Computed values

When ZnV2O6 (space group P-1) is calculated with r2SCAN, the Pugh ratio (K/G) is 1.91, the longitudinal sound velocity is 6.13 km/s, the transverse elastic wave velocity vt is 3.40 km/s, the mean sound speed is 3.79 km/s, the Debye temperature θD is 506 K and the amorphous limit of the lattice thermal conductivity is 1.4 W/mK.

We ran r2SCAN+U on La2Ni2O5 (space group No. 15) and found that its Pugh ratio (K/G) is 3.27, its longitudinal sound velocity is 5.25 km/s, its transverse elastic wave velocity vt is 2.45 km/s, its mean sound speed is 2.75 km/s, its Debye temperature θD is 351 K and its amorphous limit of the lattice thermal conductivity is 1.0 W/mK.

When Sc2Pd4Zn3 (space group No. 12) is calculated with r2SCAN (remark: metallic, and in good metals electrons carry most of the heat), the Pugh ratio (K/G) is 3.26, the longitudinal sound velocity is 4.68 km/s, the transverse elastic wave velocity vt is 2.18 km/s, the mean sound speed is 2.46 km/s, the Debye temperature θD is 294 K and the amorphous limit of the lattice thermal conductivity is 0.81 W/mK.

We ran r2SCAN on YNiGa6 (space group No. 123) (remark: metallic, and in good metals electrons carry most of the heat) and found that its Pugh ratio (K/G) is 2.55, its longitudinal sound velocity is 4.56 km/s, its transverse elastic wave velocity vt is 2.31 km/s, its mean sound speed is 2.59 km/s, its Debye temperature θD is 299 K and its amorphous limit of the lattice thermal conductivity is 0.77 W/mK.

We ran r2SCAN on SrCuMn2Se4 (space group No. 63) (remark: metallic, and in good metals electrons carry most of the heat) and found that its Pugh ratio (K/G) is 4.07, its longitudinal sound velocity is 3.79 km/s, its transverse elastic wave velocity vt is 1.63 km/s, its mean sound speed is 1.84 km/s, its Debye temperature θD is 196 K and its amorphous limit of the lattice thermal conductivity is 0.50 W/mK.

We ran r2SCAN+U on libethenite-type Co2(PO4)(OH) and found that its Pugh ratio (K/G) is 2.34, its longitudinal sound velocity is 6.28 km/s, its transverse elastic wave velocity vt is 3.28 km/s, its mean sound speed is 3.67 km/s, its Debye temperature θD is 487 K and its amorphous limit of the lattice thermal conductivity is 1.4 W/mK.

We ran r2SCAN+U on Mg4VO5 (space group No. 87) and found that its Pugh ratio (K/G) is 1.33, its longitudinal sound velocity is 9.26 km/s, its transverse elastic wave velocity vt is 5.68 km/s, its mean sound speed is 6.27 km/s, its Debye temperature θD is 882 K and its amorphous limit of the lattice thermal conductivity is 2.6 W/mK.

We ran r2SCAN on RbLaO2 (space group R-3m) and found that its Pugh ratio (K/G) is 1.94, its longitudinal sound velocity is 4.73 km/s, its transverse elastic wave velocity vt is 2.61 km/s, its mean sound speed is 2.91 km/s, its Debye temperature θD is 321 K and its amorphous limit of the lattice thermal conductivity is 0.76 W/mK.

When Rb2CrH5 (space group No. 123) is calculated with r2SCAN, the Pugh ratio (K/G) is 1.44, the longitudinal sound velocity is 3.88 km/s, the transverse elastic wave velocity vt is 2.33 km/s, the mean sound speed is 2.58 km/s, the Debye temperature θD is 293 K and the amorphous limit of the lattice thermal conductivity is 0.69 W/mK.

When SrNiCuSi (space group No. 164) is calculated with r2SCAN (remark: metallic, and in good metals electrons carry most of the heat), the Pugh ratio (K/G) is 1.98, the longitudinal sound velocity is 4.98 km/s, the transverse elastic wave velocity vt is 2.74 km/s, the mean sound speed is 3.05 km/s, the Debye temperature θD is 342 K and the amorphous limit of the lattice thermal conductivity is 0.82 W/mK.

We ran r2SCAN on La4Ir3Cu (space group No. 25) (remark: metallic, and in good metals electrons carry most of the heat) and found that its Pugh ratio (K/G) is 4.03, its longitudinal sound velocity is 3.25 km/s, its transverse elastic wave velocity vt is 1.40 km/s, its mean sound speed is 1.59 km/s, its Debye temperature θD is 163 K and its amorphous limit of the lattice thermal conductivity is 0.40 W/mK.

When Co2ScSnO6 (space group No. 146) is calculated with r2SCAN+U, the Pugh ratio (K/G) is 2.27, the longitudinal sound velocity is 7.10 km/s, the transverse elastic wave velocity vt is 3.74 km/s, the mean sound speed is 4.18 km/s, the Debye temperature θD is 564 K and the amorphous limit of the lattice thermal conductivity is 1.7 W/mK.

When Co3VSe2S2 (space group Cmm2) is calculated with r2SCAN, the Pugh ratio (K/G) is 1.72, the longitudinal sound velocity is 3.91 km/s, the transverse elastic wave velocity vt is 2.24 km/s, the mean sound speed is 2.49 km/s, the Debye temperature θD is 275 K and the amorphous limit of the lattice thermal conductivity is 0.64 W/mK.

When EuAu (space group No. 62) is calculated with r2SCAN (remark: metallic, and in good metals electrons carry most of the heat), the Pugh ratio (K/G) is 2.51, the longitudinal sound velocity is 2.73 km/s, the transverse elastic wave velocity vt is 1.39 km/s, the mean sound speed is 1.56 km/s, the Debye temperature θD is 155 K and the amorphous limit of the lattice thermal conductivity is 0.34 W/mK.

When BaAg8Zn4 (space group No. 139) is calculated with r2SCAN (remark: metallic, and in good metals electrons carry most of the heat), the Pugh ratio (K/G) is 4.35, the longitudinal sound velocity is 3.41 km/s, the transverse elastic wave velocity vt is 1.43 km/s, the mean sound speed is 1.62 km/s, the Debye temperature θD is 182 K and the amorphous limit of the lattice thermal conductivity is 0.50 W/mK.

When Y2Ni2Se (space group R-3m) is calculated with r2SCAN (remark: metallic, and in good metals electrons carry most of the heat), the Pugh ratio (K/G) is 2.53, the longitudinal sound velocity is 4.78 km/s, the transverse elastic wave velocity vt is 2.43 km/s, the mean sound speed is 2.73 km/s, the Debye temperature θD is 298 K and the amorphous limit of the lattice thermal conductivity is 0.72 W/mK.